Calculated properties

We ran r2SCAN on a (40-1) slab of CoV2Se4 (C2/m) (top layer Co0.5Se0.5 (out of CoSe2), then half a layer of V, half a layer of Se, half a layer of Se, half a layer of V, Co0.5Se1.5 (out of CoSe2) and V, from the bulk band edges) and found that its E_vac − E_VBM is 4.7 eV.
When Li4TeO5 (P-1) is calculated with r2SCAN, the energy above the convex hull is 0.0 meV per atom, the E_coh per atom is 4.19 eV atom⁻¹, the crystal density is 4.29 g cm⁻³ and the DFT+SOC formation energy is -1.900 eV atom⁻¹.